First-principles data

According to r2SCAN+U, Fe3O4 in I4_1/amd, tetragonal (species: O2, start: crystal) (remark: the crystal is unstable) has an energy cost of O2 loss of 5.72 eV per molecule.